Calculated properties

At the r2SCAN+U level, orthorhombic MnSbO4 (Pbcn) shows a band gap pressure coefficient of 1.0 meV/GPa, a computed volume deformation potential of the band gap a_V of -0.17 eV, a computed derivative of the smallest direct gap with respect to ln V of -0.17 eV, a logarithmic derivative of the magnetic moment with respect to volume of 0.17 and a bulk modulus (K) of 168 GPa.
At the DFT (r2SCAN) level, trigonal SnAl2Ga3La3O14 (P321) shows a band gap pressure coefficient of 45.6 meV/GPa, a computed volume deformation potential of the band gap a_V of -6.28 eV, a computed derivative of the smallest direct gap with respect to ln V of -5.50 eV and a bulk modulus (K) of 138 GPa.